Simulation summary

[r2SCAN+rVV10] amorphous Si66H34 (at.%, 2.218 g/cc) (remark: a learned potential made the glass): pressure (p) = 6.5 GPa
[r2SCAN+rVV10] amorphous Si67C33 (at.%, 2.352 g/cc) (remark: a learned potential made the glass): pressure (p) = -6.6 GPa